DFT results

At the r2SCAN+U level, InRhTiO5 (indium rhodium titanium oxide) (space group P-1) shows a volume of the conventional unit cell (16 atoms) of 182.2 Å³ and a volume per atom of 11.39 Å³.
According to DFT-r2SCAN, Na2Sr7Al6F34 (sodium strontium aluminum fluoride) (space group C2/m) has a conventional cell volume (Z = 2) of 1231 Å³.
According to DFT-r2SCAN, the Sc-Rh-Pt compound Sc2RhPt (space group Fm-3m) has a volume of the conventional unit cell (Z = 4) of 274.1 Å³.
At the OFR2 level, the Ag-In-Sn-Bi compound AgIn2SnBi (space group P3m1) shows a volume of the unit cell (5 atoms) of 134.0 Å³.
According to DFT-PBEsol, Cd2HgZn2Te5 (cadmium mercury zinc telluride) (space group I-4m2) has a volume of the conventional unit cell (20 atoms) of 633.2 Å³ and a volume per atom of 31.66 Å³.
At the SevenNet-0 (machine-learned potential) level, Y6Sn3N2 (yttrium tin nitride) (space group I4/mmm) shows a cell volume of 549.8 Å³, a number of atoms in the cell of 22 and a volume per atom of 24.99 Å³.
According to DFT-PBEsol, CdZnS2 (cadmium zinc sulfide) (space group R3m) has a volume of the unit cell (hexagonal axes) of 261.9 Å³ and a number of formula units Z of 3.
At the rVV10 level, α-KHF2 (space group I4/mcm) shows a cell volume of 212.8 Å³ and a number of formula units Z of 4.
According to DFT-PBEsol, WC-type NbN has a unit cell volume of 21.28 Å³ and a number of formula units Z of 1.
According to MACE-MPA-0+D3(BJ) (machine-learned potential), CaZn3O4 (calcium zinc oxide) (space group R-3m) has a cell volume (hexagonal axes) of 259.9 Å³, a number of formula units Z of 3 and a volume per atom of 10.83 Å³.
At the r2SCAN+D3(BJ) level, Sr4GeSeI2 (space group P2/m) shows a volume of the unit cell (Z = 1) of 287.6 Å³.
According to DFT-PBE, Zr3Ni3Sb4 (zirconium nickel antimonide) (space group I-43d) has a unit cell volume (Z = 4) of 762.4 Å³.